Calculated properties

Compound	Space group	Method	Result
AlInN₂	Pna2₁	r2SCAN meta-GGA	total spin moment 0.00 μB/formula unit
MgCu₂GeSe₄	Pmn2₁	r2SCAN meta-GGA	magnetic moment 0.00 μB/formula unit